Calculated properties

Sr₄Bi₃ (space group I-43d, No. 220); DFT (r2SCAN); magnetic moment: 0.00 μB per formula unit
W₂MoReSe₈ (space group P3m1, No. 156); DFT-PBE; magnetic moment: 0.38 μB/formula unit
Mo₂P₃ (space group P-6m2, No. 187); DFT (r2SCAN); total spin moment: 0.00 μB/formula unit
Pb₂VO₃F₃ (space group Cm, No. 8); DFT (r2SCAN); total magnetization: 0.00 μB per formula unit
VS₂ (space group Pa-3, No. 205); PBE+D3(BJ) (remark: another spin order may be lower); total magnetic moment: 3.00 μB per formula unit
LiFe₂NbO₆ (space group R3, No. 146); r2SCAN+U; magnetic moment: 0.00 μB/formula unit
Al₂W₃N₆ (space group P6₃22, No. 182); DFT (r2SCAN); magnetic moment: 0.00 μB/formula unit
Fe₇Co (space group Fmmm, No. 69); DFT (r2SCAN) (remark: doubtful: it relaxed to a cell whose proportions differ from the given one's by over 8%; another spin order may be lower); total magnetic moment: 20.96 μB/formula unit
ZrTiRu₂Rh₂Al₂ (space group I-42d, No. 122); hybrid DFT (HSE06); magnetic moment per formula unit: 0.00 μB
Cs₂RhTlH₆ (space group Fm-3m, No. 225); hybrid DFT (HSE06); magnetic moment: 0.00 μB/formula unit
RaInSn4 (space group P6/mmm); r2SCAN+rVV10; net moment: 0.00 μB/formula unit
CrMoCN (space group P3m1, No. 156); hybrid DFT (HSE06) (remark: another spin order may be lower); magnetic moment: 1.14 μB per formula unit
SrCuS2O6 (space group P21); DFT (r2SCAN); magnetic moment: 0.00 μB per formula unit
Ti6TaZn5 (space group Immm); DFT (r2SCAN); total magnetic moment: 0.00 μB/formula unit
FeAu2Ni (space group P4/mmm); DFT-PBEsol (remark: not the ground state); net magnetic moment per f.u.: 3.62 μ_B
Os₄Al₅ (space group I4/mmm, No. 139); DFT (r2SCAN); total spin moment: 0.00 μB/formula unit
Ca2Be2AsP3 (space group Pm); DFT (r2SCAN); net magnetic moment: 0.00 μB per formula unit
TaMoCo (space group P3m1, No. 156); DFT-PBEsol (remark: another spin order may be lower); magnetic moment: 0.54 μB per formula unit
Sc2AlC2Cl (space group R3m); r2SCAN+rVV10; magnetic moment per formula unit: 0.00 μB
MnO (space group Iba2, No. 45); r2SCAN+U; total magnetic moment: 0.00 μB/formula unit
alpha-MnMoO4 (space group C2/m); r2SCAN+rVV10 (remark: in its own antiferromagnetic order); net magnetic moment: 0.00 μB per formula unit
Sr₃Co₂O₅Br₂ (space group I4/mmm, No. 139); DFT (LDA) (remark: another spin order may be lower); magnetic moment per formula unit: 2.95 μB
NiRh4CuIn2 (space group P4/mmm); DFT (r2SCAN); net magnetic moment per f.u.: 2.57 μ_B
Gd₂LuPt₂ (space group C2/m, No. 12); DFT (r2SCAN) (remark: the magnetic order is undecided); magnetic moment: 0.00 μB/formula unit